DFT results

According to r2SCAN+rVV10, a neutral missing Bi atom (v_{Bi}) in rhombohedral dibismuth triselenide has a change in total cell magnetization due to one vacancy of 0.00 μB.

At the r2SCANh level, a neutral missing O atom (v_{O}) in CoAs₂O₆ (space group P3̄1m) shows a change in total cell magnetization due to one vacancy of 0.00 μB.

According to r2SCAN+rVV10, a neutral Pt vacancy in L10 CoPt (space group P4/mmm) has a change in total cell magnetization due to one vacancy of 0.16 μB.

According to DFT (r2SCAN), a neutral missing Zr atom (v_{Zr}) in RhZr₂Te₆ (space group C2/m) has a change in total cell magnetization due to one vacancy of 0.00 μB.

According to DFT (r2SCAN), a neutral missing K atom (v_{K}) in K₃PtO₄ (space group I4/mmm) has a change in total cell magnetization due to one vacancy of 0.00 μB.

At the DFT (r2SCAN) level, a neutral Cd vacancy in Li2CdGeS4 (space group Pmn21) shows a change in total cell magnetization due to one vacancy of 0.00 μB.

According to DFT (r2SCAN), a neutral missing Al atom (v_{Al}) in Ca₃HgZn₂Al₁₀Te₂₀ (space group P1) (remark: unsure) has a change in total cell magnetization due to one vacancy of 0.00 μB.

At the DFT-PBEsol level, a neutral Zn vacancy in HfPtZn (space group Pnma) shows a change in total cell magnetization due to one vacancy of 0.00 μB.

At the DFT (r2SCAN) level, a neutral missing O atom (v_{O}) in Sr₃LaAl₂Ta₂O₁₂ (space group P4̄m2) shows a change in total cell magnetization due to one vacancy of -0.23 μB.

At the DFT (r2SCAN) level, a neutral missing Cu atom (v_{Cu}) in Y₂CuS (space group Cmcm) shows a change in total cell magnetization due to one vacancy of 0.00 μB.

According to DFT (r2SCAN), a neutral Y vacancy in Y12Co5Bi (space group Immm) has a change in total cell magnetization due to one vacancy of 0.23 μB.

At the r2SCAN+rVV10 level, a neutral missing Ag atom (v_{Ag}) in KAgSe (space group P6₃/mmc) shows a change in total cell magnetization due to one vacancy of 0.00 μB.

At the DFT (r2SCAN) level, a neutral missing N atom (v_{N}) in Ti₄N₃ (space group Pm3̄m) shows a change in total cell magnetization due to one vacancy of -5.8 μB.

At the DFT (r2SCAN) level, a neutral missing Ti atom (v_{Ti}) in Ti₂₁Ge₁₁ (space group Amm2) shows a change in total cell magnetization due to one vacancy of 1.42 μB.

At the r2SCAN+U level, a neutral missing O atom (v_{O}) in nickel metasilicate (NiSiO₃) (space group C2/c) shows a change in total cell magnetization due to one vacancy of 0.00 μB.

According to HSE06+D3, a neutral missing Se atom (v_{Se}) in LuGeSe₃ (space group P2₁/c) has a change in total cell magnetization due to one vacancy of 0.00 μB.